With r²SCAN + SOC, we obtain for Sr5VN5 in Pbcm a spin splitting ΔE_VB of 0.00 meV, an α (VB spin splitting) of 0.00 eV Å, a spin-splitting energy ΔE (CB) of 0.00 meV and a spin-splitting parameter α of the conduction band of 0.00 eV Å.
With r²SCAN + SOC, we obtain for CaCF in C2/m a spin splitting ΔE_VB of 0.00 meV, an α (VB spin splitting) of 0.00 eV Å, a spin-splitting energy ΔE (CB) of 0.00 meV and a spin-splitting parameter α of the conduction band of 0.00 eV Å.
Calculations on Rb2LiNbS4 in Fddd with r²SCAN + SOC yield a spin splitting ΔE_VB of 0.00 meV, an α (VB spin splitting) of 0.00 eV Å, a spin-splitting energy ΔE (CB) of 0.00 meV and a spin-splitting parameter α of the conduction band of 0.00 eV Å.
Calculations on C6H11Cl13N2Zn6 in C2 with r²SCAN + SOC yield a spin splitting ΔE_VB of 0.00 meV and a spin-splitting energy ΔE (CB) of 0.00 meV.
With r²SCAN + SOC, we obtain for PbAl2Cl8 in C2/c a spin splitting ΔE_VB of 0.00 meV, an α (VB spin splitting) of 0.00 eV Å, a spin-splitting energy ΔE (CB) of 0.00 meV and a spin-splitting parameter α of the conduction band of 0.00 eV Å.
With r²SCAN + SOC, we obtain for C7H9Cl2GaN in C2/m a spin splitting ΔE_VB of 0.00 meV, an α (VB spin splitting) of 0.00 eV Å, a spin-splitting energy ΔE (CB) of 0.00 meV and a spin-splitting parameter α of the conduction band of 0.00 eV Å.
Calculations on Ra2H3Cl in P-3m1 with r²SCAN + SOC yield a spin splitting ΔE_VB of 0.00 meV, an α (VB spin splitting) of 0.00 eV Å, a spin-splitting energy ΔE (CB) of 0.00 meV and a spin-splitting parameter α of the conduction band of 0.00 eV Å.
With r²SCAN + SOC, we obtain for La2SbO5F in P2_1/c a spin splitting ΔE_VB of 0.00 meV, an α (VB spin splitting) of 0.00 eV Å, a spin-splitting energy ΔE (CB) of 0.00 meV and a spin-splitting parameter α of the conduction band of 0.00 eV Å.
With r²SCAN + SOC, we obtain for Ir2Se3 in R-3c a spin splitting ΔE_VB of 0.00 meV, an α (VB spin splitting) of 0.00 eV Å, a spin-splitting energy ΔE (CB) of 0.00 meV and a spin-splitting parameter α of the conduction band of 0.00 eV Å.
With r²SCAN + SOC, we obtain for ordered K2Ge0.5Si0.5Se3 in P1 a spin splitting ΔE_VB of 18 meV and a spin-splitting energy ΔE (CB) of 0.00 meV.
With r²SCAN + SOC, we obtain for Ca3B2S6 in C2/c a spin splitting ΔE_VB of 0.00 meV, an α (VB spin splitting) of 0.00 eV Å, a spin-splitting energy ΔE (CB) of 0.00 meV and a spin-splitting parameter α of the conduction band of 0.00 eV Å.
Calculations on C18H22N4O8 in P-1 with r²SCAN + SOC yield a spin splitting ΔE_VB of 0.00 meV, an α (VB spin splitting) of 0.00 eV Å, a spin-splitting energy ΔE (CB) of 0.00 meV and a spin-splitting parameter α of the conduction band of 0.00 eV Å.
With r²SCAN + SOC, we obtain for KTlSiSe3 in C2/m a spin splitting ΔE_VB of 0.00 meV, an α (VB spin splitting) of 0.00 eV Å, a spin-splitting energy ΔE (CB) of 0.00 meV and a spin-splitting parameter α of the conduction band of 0.00 eV Å.
Calculations on Y2O2Se in I4/mmm with r²SCAN + SOC yield a spin splitting ΔE_VB of 0.00 meV, an α (VB spin splitting) of 0.00 eV Å, a spin-splitting energy ΔE (CB) of 0.00 meV and a spin-splitting parameter α of the conduction band of 0.00 eV Å.
With r²SCAN + SOC, we obtain for RbSrInBr6 in P-31c a spin splitting ΔE_VB of 0.00 meV, an α (VB spin splitting) of 0.00 eV Å, a spin-splitting energy ΔE (CB) of 0.00 meV and a spin-splitting parameter α of the conduction band of 0.00 eV Å.
Calculations on Tl2CaCeSe4 in P2/m with r²SCAN + SOC yield a spin splitting ΔE_VB of 0.00 meV, an α (VB spin splitting) of 0.00 eV Å, a spin-splitting energy ΔE (CB) of 0.00 meV and a spin-splitting parameter α of the conduction band of 0.00 eV Å.
Calculations on Pt(SO4)2 in C2/m with r²SCAN + SOC yield a spin splitting ΔE_VB of 0.00 meV, an α (VB spin splitting) of 0.00 eV Å, a spin-splitting energy ΔE (CB) of 0.00 meV and a spin-splitting parameter α of the conduction band of 0.00 eV Å.
With r²SCAN + SOC, we obtain for K2Hg3F8 in C2/m a spin splitting ΔE_VB of 0.00 meV, an α (VB spin splitting) of 0.00 eV Å, a spin-splitting energy ΔE (CB) of 0.00 meV and a spin-splitting parameter α of the conduction band of 0.00 eV Å.
Calculations on Li5NbO5 in C2/c with r²SCAN + SOC yield a spin splitting ΔE_VB of 0.00 meV, an α (VB spin splitting) of 0.00 eV Å, a spin-splitting energy ΔE (CB) of 0.00 meV and a spin-splitting parameter α of the conduction band of 0.00 eV Å.
Calculations on (NH4)4(HTeOF3)(HTeSO5F3)(SO4) in P1 with r²SCAN + SOC yield a spin splitting ΔE_VB of 5 meV, a spin-splitting energy ΔE (CB) of 18 meV and a spin-splitting parameter α of the conduction band of 0.07 eV Å.
Calculations on BaSr2PbO5 in Immm with r²SCAN + SOC yield a spin splitting ΔE_VB of 0.00 meV, an α (VB spin splitting) of 0.00 eV Å, a spin-splitting energy ΔE (CB) of 0.00 meV and a spin-splitting parameter α of the conduction band of 0.00 eV Å.
Calculations on Cs2Li3GaSe4 in Ibam with r²SCAN + SOC yield a spin splitting ΔE_VB of 0.00 meV, an α (VB spin splitting) of 0.00 eV Å, a spin-splitting energy ΔE (CB) of 0.00 meV and a spin-splitting parameter α of the conduction band of 0.00 eV Å.
With r²SCAN + SOC, we obtain for Fr2YCuCl6 in Fm-3m a spin splitting ΔE_VB of 0.00 meV, an α (VB spin splitting) of 0.00 eV Å, a spin-splitting energy ΔE (CB) of 0.00 meV and a spin-splitting parameter α of the conduction band of 0.00 eV Å.
Calculations on BiBrCl2 in Cm with r²SCAN + SOC yield a spin splitting ΔE_VB of 59 meV, a spin-splitting energy ΔE (CB) of 46 meV and a spin-splitting parameter α of the conduction band of 0.23 eV Å.
Calculations on K2Pb3(CO3)3F2 in P6_3/mmc with r²SCAN + SOC yield a spin splitting ΔE_VB of 0.00 meV, an α (VB spin splitting) of 0.00 eV Å, a spin-splitting energy ΔE (CB) of 0.00 meV and a spin-splitting parameter α of the conduction band of 0.00 eV Å.
Calculations on C14H12F12I2N2 in P-1 with r²SCAN + SOC yield a spin splitting ΔE_VB of 0.00 meV, an α (VB spin splitting) of 0.00 eV Å, a spin-splitting energy ΔE (CB) of 0.00 meV and a spin-splitting parameter α of the conduction band of 0.00 eV Å.
With r²SCAN + SOC, we obtain for Cs3Na3CdCl8 in R-3m a spin splitting ΔE_VB of 0.00 meV, an α (VB spin splitting) of 0.00 eV Å, a spin-splitting energy ΔE (CB) of 0.00 meV and a spin-splitting parameter α of the conduction band of 0.00 eV Å.
With r²SCAN + SOC, we obtain for ordered Cd0.5Zn0.5S in I-42d a spin splitting ΔE_VB of 0.00 meV and a spin-splitting energy ΔE (CB) of 0.00 meV.
Calculations on Hg3SiO2F6 in P-3m1 with r²SCAN + SOC yield a spin splitting ΔE_VB of 0.00 meV, an α (VB spin splitting) of 0.00 eV Å, a spin-splitting energy ΔE (CB) of 0.00 meV and a spin-splitting parameter α of the conduction band of 0.00 eV Å.
Calculations on CeSe4Br6 in P-1 with r²SCAN + SOC yield a spin splitting ΔE_VB of 0.00 meV, an α (VB spin splitting) of 0.00 eV Å, a spin-splitting energy ΔE (CB) of 0.00 meV and a spin-splitting parameter α of the conduction band of 0.00 eV Å.
Calculations on beta-K2SO4 with r²SCAN + SOC yield a spin splitting ΔE_VB of 0.00 meV, an α (VB spin splitting) of 0.00 eV Å, a spin-splitting energy ΔE (CB) of 0.00 meV and a spin-splitting parameter α of the conduction band of 0.00 eV Å.
Calculations on C10H12O4 in P21/c with r²SCAN + SOC yield a spin splitting ΔE_VB of 0.00 meV, an α (VB spin splitting) of 0.00 eV Å, a spin-splitting energy ΔE (CB) of 0.00 meV and a spin-splitting parameter α of the conduction band of 0.00 eV Å.